First-principles data

Formula; Symmetry; Method; Result; measured
Sr8Bi5Se; #82; r2SCAN+rVV10; "energy above the convex hull 24 meV/atom; E_coh per atom 3.49 eV per atom; DOS at EF 0.51 per eV per atom; band value of the electronic specific heat coefficient 16.8 mJ/(mol K²); ρ_calc 6.06 g cm⁻³; spin-orbit-corrected formation energy per atom -1.280 eV per atom"; -
In5Sn4Bi; #123; r2SCAN; "energy above the convex hull 130 meV/atom; E_coh per atom 2.62 eV per atom; DOS at EF 0.49 per eV per atom; band value of the electronic specific heat coefficient 11.5 mJ/(mol K²); ρ_calc 7.65 g cm⁻³; spin-orbit-corrected formation energy per atom 0.114 eV per atom"; -
NaBaFeCmO6; #216; r2SCAN+U; "energy above the convex hull 91 meV/atom; DOS at EF 0.06 per eV per atom; band value of the electronic specific heat coefficient 0.18 ×10⁻⁴ k_B/K per atom; ρ_calc 6.93 g cm⁻³; total magnetization 9 μB per formula unit; spin-orbit-corrected formation energy per atom -2.277 eV per atom"; -
Y5Zn4Ga; #123; r2SCAN; "energy above the convex hull 17 meV/atom; E_coh per atom 3.38 eV per atom; DOS at EF 0.82 per eV per atom; band value of the electronic specific heat coefficient 19.3 mJ/(mol K²); ρ_calc 5.68 g cm⁻³"; -
ThSiTe; #139; r2SCAN+rVV10; "energy above the convex hull 30 meV/atom; E_coh per atom 5.58 eV per atom; DOS at EF 0.20 per eV per atom; band value of the electronic specific heat coefficient 1.44 mJ/(mol K²); ρ_calc 8.08 g cm⁻³; spin-orbit-corrected formation energy per atom -1.021 eV per atom"; ThSiTe (tetragonal): density 8.07 g/cm³ (powder, calculated from X-ray cell)
La2Pt4AuSb3; P-4m2; r2SCAN; "energy above the convex hull 29 meV/atom; E_coh per atom 5.09 eV per atom; DOS at EF 0.39 per eV per atom; band value of the electronic specific heat coefficient 9.2 mJ/(mol K²); ρ_calc 11.98 g cm⁻³; spin-orbit-corrected formation energy per atom -0.900 eV per atom"; -
SrPtIn6; #123; r2SCAN; "energy above the convex hull 5 meV/atom; E_coh per atom 3.21 eV per atom; DOS at EF 0.31 per eV per atom; band value of the electronic specific heat coefficient 5.84 mJ/(mol K²); ρ_calc 7.79 g cm⁻³; spin-orbit-corrected formation energy per atom -0.475 eV per atom"; -
Tl2Np2PuS6; C2/m; r2SCAN+rVV10; "energy above the convex hull 59 meV/atom; E_coh per atom 4.91 eV per atom; DOS at EF 0.24 per eV per atom; band value of the electronic specific heat coefficient 6.3 mJ/(mol K²); ρ_calc 6.93 g cm⁻³; spin-orbit-corrected formation energy per atom -1.512 eV per atom"; -
Sc4Hf2Sn3N3; C2/c; r2SCAN; "energy above the convex hull 58 meV/atom; E_coh per atom 5.74 eV per atom; DOS at EF 0.33 per eV per atom; band value of the electronic specific heat coefficient 9.2 mJ/(mol K²); ρ_calc 7.69 g cm⁻³; spin-orbit-corrected formation energy per atom -1.322 eV per atom"; -
SrNiAl9; #194; r2SCAN; "energy above the convex hull 5 meV/atom; E_coh per atom 3.79 eV per atom; DOS at EF 0.28 per eV per atom; band value of the electronic specific heat coefficient 7.3 mJ/(mol K²); ρ_calc 3.26 g cm⁻³"; -
Np3ZrP4; #65; r2SCAN; "energy above the convex hull 0.0 meV/atom; E_coh per atom 5.59 eV per atom; DOS at EF 0.51 per eV per atom; band value of the electronic specific heat coefficient 9.68 mJ/(mol K²); ρ_calc 8.63 g cm⁻³; spin-orbit-corrected formation energy per atom -1.523 eV per atom"; -
KCuAm2Se4; #63; r2SCAN+rVV10; "energy above the convex hull 0.0 meV/atom; E_coh per atom 4.17 eV per atom; DOS at EF 0.64 per eV per atom; band value of the electronic specific heat coefficient 12.00 mJ/(mol K²); ρ_calc 7.12 g cm⁻³; spin-orbit-corrected formation energy per atom -1.548 eV per atom"; -